Q: What does DFT (r2SCAN) give for ScZrPd6 (P4/mmm)?
A: The interband ε2 averaged over 800–2500 nm is 5.1.

Task: estimate the DFT (r2SCAN) result for Ag4AuGa (Amm2).
Answer: interband ε2 averaged over 800–2500 nm 61

Q: What does DFT (r2SCAN) give for PdPtCu2 (Cmmm)?
A: The interband ε2 averaged over 800–2500 nm is 33.

Task: estimate the r²SCAN+rVV10 result for Sr2Pt2Sb (Immm).
Answer: interband ε2 averaged over 800–2500 nm 13

Task: estimate the DFT (r2SCAN) result for TiIr3Zn2 (Cmmm).
Answer: interband ε2 averaged over 800–2500 nm 20

Q: What does DFT (r2SCAN) give for Ti4CuZn (P4/mmm)?
A: The interband ε2 averaged over 800–2500 nm is 35.

Task: estimate the DFT (r2SCAN) result for Mg4PtAu (P4/mmm).
Answer: interband ε2 averaged over 800–2500 nm 27

Task: estimate the DFT (r2SCAN) result for Hf5TaC4 (C2/m).
Answer: interband ε2 averaged over 800–2500 nm 33

Q: What does DFT (r2SCAN) give for HfTiBiAs (P-6m2)?
A: The interband ε2 averaged over 800–2500 nm is 33.

Task: estimate the DFT (r2SCAN) result for Sc3Pd4Si4 (Immm).
Answer: interband ε2 averaged over 800–2500 nm 20

Q: What does DFT (r2SCAN) give for La4Rh3Ga (Pmm2)?
A: The interband ε2 averaged over 800–2500 nm is 39.

Task: estimate the DFT (r2SCAN) result for La3CuAl3Ge2 (P-62m).
Answer: interband ε2 averaged over 800–2500 nm 28

Q: What does r²SCAN+rVV10 give for KRhP (P4/nmm)?
A: The interband ε2 averaged over 800–2500 nm is 12.

Q: What does DFT (r2SCAN) give for NbFe3B2 (Cmmm)?
A: The interband ε2 averaged over 800–2500 nm is 45.

Q: What does DFT (r2SCAN) give for tetragonal ZrAl3?
A: The interband ε2 averaged over 800–2500 nm is 23.

Q: What does DFT (r2SCAN) give for Zr3Au5 (P4/mmm)?
A: The interband ε2 averaged over 800–2500 nm is 30.

Q: What does DFT (r2SCAN) give for Hf2In3 (P4/m)?
A: The interband ε2 averaged over 800–2500 nm is 32.

Q: What does DFT (r2SCAN) give for LaMnRuGe2 (I-4m2)?
A: The interband ε2 averaged over 800–2500 nm is 21.

Task: estimate the r²SCAN+rVV10 result for YFe (P63/mmc).
Answer: interband ε2 averaged over 800–2500 nm 30

Task: estimate the DFT (r2SCAN) result for LaPt2Sb2 (P21/m).
Answer: interband ε2 averaged over 800–2500 nm 34

Task: estimate the DFT (r2SCAN) result for orthorhombic NiSi (Pnma).
Answer: interband ε2 averaged over 800–2500 nm 13

Task: estimate the DFT (r2SCAN) result for ZrNbNi6 (P-6m2).
Answer: interband ε2 averaged over 800–2500 nm 31

Task: estimate the r²SCAN+rVV10 result for La2AuAs (Cmcm).
Answer: interband ε2 averaged over 800–2500 nm 19

Task: estimate the DFT (r2SCAN) result for Pd3Au2Ge (Cmmm).
Answer: interband ε2 averaged over 800–2500 nm 36